DFT results

compound  symmetry  method  net moment [μB per formula unit]
Pb$_{3}$CdSe$_{4}$  Cmmm  r2SCAN+rVV10  0.00